{"compound": "Sn4S7Te", "space_group": "R3m, No. 160", "method": "BLYP", "conventional cell volume (hexagonal axes, 36 atoms) [Å³]": 1003}
{"compound": "NbRu3Si4", "space_group": "R3, No. 146", "method": "HSE06 hybrid DFT", "conventional cell volume (hexagonal axes, 24 atoms) [Å³]": 323.6}
{"compound": "low quartz (SiO2)", "method": "Vashishta (force field)", "conventional cell volume (9 atoms) [Å³]": 113.2}
{"compound": "KNi2Te2", "space_group": "I4/mmm, No. 139", "method": "r2SCAN meta-GGA", "conventional cell volume (Z = 2) [Å³]": 240.4, "volume per atom [Å³]": 24.04}
{"compound": "YZnSn", "space_group": "Ima2, No. 46", "method": "DFT (PBEsol)", "conventional cell volume (12 atoms) [Å³]": 266.3}
{"compound": "Ca4Bi2O", "space_group": "I4/mmm, No. 139", "method": "r²SCAN+rVV10", "conventional cell volume [Å³]": 365.3, "number of formula units Z": 2}
{"compound": "Sr4Cu4Bi3Sb", "space_group": "Imm2, No. 44", "method": "r2SCAN meta-GGA", "conventional cell volume [Å³]": 654.7, "number of formula units Z": 2}
{"compound": "IrRhIn2", "space_group": "P4/mmm, No. 123", "method": "r2SCAN meta-GGA", "conventional cell volume [Å³]": 66.43, "number of atoms in the cell": 4}
{"compound": "Cd3Zn3P4", "space_group": "P-42m", "method": "PET-OMat-S (machine-learned potential)", "conventional cell volume [Å³]": 216.1, "number of atoms in the cell": 10}
{"compound": "Chevrel-phase Mo3S4", "method": "r2SCAN meta-GGA", "conventional cell volume (hexagonal axes) [Å³]": 810.4, "number of atoms in the cell": 42}
{"compound": "BaSiO3", "space_group": "Pnma, No. 62", "method": "DFT (PBE)", "conventional cell volume [Å³]": 333.0, "number of formula units Z": 4, "volume per atom [Å³]": 16.65}
{"compound": "TaAlGe", "space_group": "Cmcm, No. 63", "method": "r2SCAN meta-GGA", "conventional cell volume (12 atoms) [Å³]": 194.0}
{"compound": "BaPbZr2O6", "space_group": "Cmmm, No. 65", "method": "MACE-MPA-0 (machine-learned potential)", "conventional cell volume [Å³]": 301.4, "number of formula units Z": 2}
{"compound": "LuGe2TaO6", "space_group": "P4/mmm", "method": "SevenNet-l3i5 (machine-learned potential)", "conventional cell volume [Å³]": 136.9, "number of formula units Z": 1}
{"compound": "half-Heusler TiNiGe", "space_group": "F-43m, No. 216", "method": "DFT (PBEsol)", "conventional cell volume (12 atoms) [Å³]": 174.8, "volume per atom [Å³]": 14.57}
{"compound": "HfTaN", "space_group": "Pmn21", "method": "rev-vdW-DF2", "conventional cell volume (6 atoms) [Å³]": 84.70}
{"compound": "ZrSnSSe3", "space_group": "P3m1, No. 156", "method": "PBE+D3(BJ)", "conventional cell volume [Å³]": 146.6, "number of atoms in the cell": 6}
{"compound": "Pt3Cu2", "space_group": "P-3m1, No. 164", "method": "DFT (PBEsol)", "conventional cell volume (5 atoms) [Å³]": 68.80}
{"compound": "CaSn2F6", "space_group": "P-1, No. 2", "method": "r²SCAN+rVV10", "conventional cell volume (Z = 2) [Å³]": 287.5}
{"compound": "SrCu2Ga3", "space_group": "P6/mmm, No. 191", "method": "r2SCAN meta-GGA", "conventional cell volume [Å³]": 105.2, "number of atoms in the cell": 6, "volume per atom [Å³]": 17.53}
{"compound": "SrMg2CaH8", "space_group": "P-3m1", "method": "PET-OMat-S (machine-learned potential)", "conventional cell volume [Å³]": 200.3, "number of atoms in the cell": 12}
{"compound": "Ti17Ru31Ge16", "space_group": "I-43m, No. 217", "method": "r2SCAN meta-GGA", "conventional cell volume [Å³]": 1769, "number of atoms in the cell": 128}
{"compound": "RbTh2(AsO4)3", "space_group": "C2/c, No. 15", "method": "r2SCAN meta-GGA", "conventional cell volume (72 atoms) [Å³]": 1064}
{"compound": "SiC", "space_group": "P-4m2", "method": "MS2", "conventional cell volume (8 atoms) [Å³]": 84.25}